KInS2 in R-3m was studied in SOGGA, where its cell volume (hexagonal axes) equals 279.3 Å³ and its number of atoms in the cell equals 12.

Within PET-OMAD-S (machine-learned potential), fcc lanthanum is found to have a unit cell volume of 135.0 Å³ and a number of atoms in the cell of 4.

Within r²SCAN+rVV10, rhombohedral InSnSb9 in No. 160 is found to have a cell volume (hexagonal axes, 33 atoms) of 986.0 Å³.

Within r²SCAN, orthorhombic RaAuH2 in No. 63 is found to have a cell volume V (Z = 4) of 308.2 Å³.